Calculated properties

DFT-r2SCAN gives tetragonal V2WRh (space group P4/mmm) a unit cell dimension a of 3.043 Å and a unit cell dimension c of 6.055 Å.